ScNiSi (Pnma)
functional: DFT (r2SCAN)
S$_{vib}$ at 50 K: 3.6 J/(mol K)
S$_{vib}$ at 100 K: 18.6 J/(mol K)
S$_{vib}$ at 200 K: 51.9 J/(mol K)
S$_{vib}$ at 298 K: 77.1 J/(mol K)
S$_{vib}$ at 600 K: 126.3 J/(mol K)
S$_{vib}$ at 1000 K: 163.8 J/(mol K)

CoC$_{2}$N$_{4}$H$_{2}$ (Pnnm, No. 58)
functional: DFT (r2SCAN)
S$_{vib}$ at 50 K: 8.1 J/(mol K)
S$_{vib}$ at 100 K: 31.5 J/(mol K)
S$_{vib}$ at 200 K: 84.6 J/(mol K)
S$_{vib}$ at 298 K: 129.6 J/(mol K)
S$_{vib}$ at 600 K: 234.0 J/(mol K)
S$_{vib}$ at 1000 K: 325.8 J/(mol K)

BiNi$_{2}$FeO$_{6}$ (R3, No. 146)
functional: r2SCAN+U
S$_{vib}$ at 50 K: 9 J/(mol K)
S$_{vib}$ at 100 K: 39 J/(mol K)
S$_{vib}$ at 200 K: 118 J/(mol K)
S$_{vib}$ at 298 K: 188 J/(mol K)
S$_{vib}$ at 600 K: 341 J/(mol K)
S$_{vib}$ at 1000 K: 463 J/(mol K)

ZnAl$_{2}$Te$_{2}$Se$_{2}$ (P1, No. 1)
functional: r2SCAN+rVV10
S$_{vib}$ at 50 K: 35.7 J/(mol K)
S$_{vib}$ at 100 K: 93.1 J/(mol K)
S$_{vib}$ at 200 K: 183.4 J/(mol K)
S$_{vib}$ at 298 K: 245.0 J/(mol K)
S$_{vib}$ at 600 K: 361.9 J/(mol K)
S$_{vib}$ at 1000 K: 450.1 J/(mol K)

half-Heusler TbNiSb
functional: DFT (r2SCAN)
S$_{vib}$ at 50 K: 11.1 J/(mol K)
S$_{vib}$ at 100 K: 39.0 J/(mol K)
S$_{vib}$ at 200 K: 82.5 J/(mol K)
S$_{vib}$ at 298 K: 110.4 J/(mol K)
S$_{vib}$ at 600 K: 161.7 J/(mol K)
S$_{vib}$ at 1000 K: 199.8 J/(mol K)

Pd(AsF$_{6}$)$_{2}$ (P$\bar{1}$, No. 2)
functional: r2SCAN+rVV10
S$_{vib}$ at 50 K: 42 J/(mol K)
S$_{vib}$ at 100 K: 110 J/(mol K)
S$_{vib}$ at 200 K: 236 J/(mol K)
S$_{vib}$ at 298 K: 340 J/(mol K)
S$_{vib}$ at 600 K: 566 J/(mol K)
S$_{vib}$ at 1000 K: 748 J/(mol K)

LiNdSn (P6$_{3}$mc, No. 186)
functional: DFT (r2SCAN)
S$_{vib}$ at 50 K: 15.9 J/(mol K)
S$_{vib}$ at 100 K: 43.5 J/(mol K)
S$_{vib}$ at 200 K: 82.8 J/(mol K)
S$_{vib}$ at 298 K: 109.5 J/(mol K)
S$_{vib}$ at 600 K: 159.6 J/(mol K)
S$_{vib}$ at 1000 K: 197.4 J/(mol K)

Rb$_{3}$FeS$_{3}$ (P2$_{1}$/c, No. 14)
functional: r2SCAN+rVV10
S$_{vib}$ at 50 K: 52.5 J/(mol K)
S$_{vib}$ at 100 K: 121.1 J/(mol K)
S$_{vib}$ at 200 K: 218.4 J/(mol K)
S$_{vib}$ at 298 K: 282.8 J/(mol K)
S$_{vib}$ at 600 K: 401.1 J/(mol K)
S$_{vib}$ at 1000 K: 489.3 J/(mol K)